Computed values

| crystal | symmetry | functional | result |
|---|---|---|---|
| AlB2-type TaB2 | P6/mmm | GGA-PBEsol | volume of the conventional unit cell 27.15 Å³; number of formula units Z 1 |
| orthorhombic Al2IrTi8 | Immm | r²SCAN | conventional cell volume (Z = 2) 370.7 Å³ |